First-principles data

Fe2CrW2N5 in R3m was studied in r2SCAN, where its volume of the unit cell (hexagonal axes, 30 atoms) equals 290.1 Å³ and its volume per atom equals 9.670 Å³.

Zn2HfGeO6 in P2_1/c was studied in r2SCAN, where its volume of the unit cell (Z = 8) equals 1006 Å³.

Within PBEsol, LiAu2 in Cmmm (remark: doubtful) is found to have a volume of the unit cell of 101.8 Å³, a number of formula units Z of 2 and a volume per atom of 16.96 Å³.

TaPtTe5 in Cmcm was studied in r2SCAN+D3(BJ), where its volume of the unit cell equals 783.8 Å³ and its number of formula units Z equals 4.

Within PBEsol, Hf4FeCu3 in P4/mmm is found to have a volume of the unit cell of 128.1 Å³, a number of formula units Z of 1 and a volume per atom of 16.01 Å³.

Within LDA, Li2SbNbO6 in R-3 is found to have a volume of the unit cell (hexagonal axes) of 306.9 Å³ and a number of formula units Z of 3.

rock-salt GaN was studied in r2SCAN+D3(BJ), where its volume of the unit cell equals 74.94 Å³, its number of formula units Z equals 4 and its volume per atom equals 9.367 Å³.

zinc-blende TaC was studied in PET-OMAD-S (machine-learned potential), where its volume of the unit cell equals 110.0 Å³, its number of atoms in the cell equals 8 and its volume per atom equals 13.76 Å³.